crystal, space group, method, computed energy difference ΔE (absorption onset minus band gap) [eV], direct-transition absorption onset at α = 10 × 10⁴ cm⁻¹ [eV], optical absorption coefficient for vertical transitions at a wavelength of 589 nm [per μm], "ideal solar cell efficiency η (thickness L = 0.5 μm, direct absorption) [%]"
TlCeTe2, R-3m, r2SCAN+rVV10 shifted to the HSE06 gap, 0.49, 2.69, 1.7, 19.7